| formula | symmetry | functional | remark | magnetic moment [μB per formula unit] |
|---|---|---|---|---|
| copper titanium oxide CuTiO$_3$ | #2 | r²SCAN+U | - | 0.00 |
| LiAlO2 | Pmmn | DFT-r2SCAN | - | 0.00 |
| intermetallic Hf$_4$TaCuSn$_3$ | #162 | DFT-r2SCAN | - | 0.00 |
| rhombohedral perovskite BiAlO$_3$ | - | DFT-r2SCAN | - | 0.00 |
| intermetallic CaCuSn$_3$ | #65 | DFT-r2SCAN | - | 0.00 |
| Ru7B3 | P63mc | DFT-r2SCAN | - | 0.00 |
| S6UY3 | P21/m, No. 11 | DFT-r2SCAN | - | 0.00 |
| PbTiOF$_4$ | #5 | r²SCAN+rVV10 | - | 0.00 |
| K$_2$Sr(SO$_4$)$_2$ | #5 | DFT-r2SCAN | - | 0.00 |
| intermetallic VPd$_3$ | #69 | PBEsol+SOC | - | 0.48 |
| cubic RbGeI$_3$ | - | DFT-r2SCAN | - | 0.00 |
| Mg$_4$Ir$_{10}$CoNiB$_4$ | #83 | DFT-PBE | another spin order may be lower | 2.74 |
| AuNSc3 | Pm-3m, No. 221 | DFT-r2SCAN | - | 0.73 |
| ReRu | Pm-3m | DFT-PBE | doubtful | 0.40 |
| Ta3TiMn8Ga4 | Pm-3m | rMS-RPBEl | doubtful; another spin order may be lower | 9.00 |
| C$_8$H$_6$Cl$_4$CuN$_4$ | #14 | r²SCAN+rVV10 | - | 0.00 |
| B4CuLi4 | P-3m1, No. 164 | DFT-PBE | - | 0.00 |
| Zr2Mo2Si | C2/m | DFT-r2SCAN | - | 0.00 |
| BeS2O7 | P-421m | r²SCAN+rVV10 | - | 0.00 |
| Pd2AgSn6 | Immm | DFT-r2SCAN | - | 0.00 |
| strontium nickel boride SrNi$_4$B | #74 | DFT-r2SCAN | the magnetic order is undecided | 0.43 |
| Ba$_{11}$InSb$_3$As$_6$ | #45 | DFT-r2SCAN | - | 0.00 |
| Ta$_2$BC | #63 | DFT-r2SCAN | - | 0.00 |
| intermetallic ZrTiCr$_2$Fe$_2$ | #8 | DFT-r2SCAN | - | 0.00 |
| cesium thallium strontium bromide Cs$_2$TlSrBr$_5$ | #11 | r²SCAN+rVV10 | - | 0.00 |
| Nb$_5$C$_4$N | #160 | DFT-r2SCAN | - | 0.00 |
| potassium calcium magnesium antimonide K$_2$CaMgSb$_2$ | #72 | DFT-PBE | - | 0.00 |
| Rb2AgInF6 | C2/c | DFT-r2SCAN | - | 0.00 |
| B$_8$Se$_{12}$S$_3$I$_6$ | #11 | r²SCAN+rVV10 | - | 0.00 |
| Ba2CoWO6 | Fm-3m | B3LYP | - | 3.0 |
| tokyoite (Ba$_2$MnV$_2$O$_8$(OH)) | - | r²SCAN+U | - | 4.00 |
| Ba2LaMoO6 | P21/c | r²SCAN+U | - | 1.0 |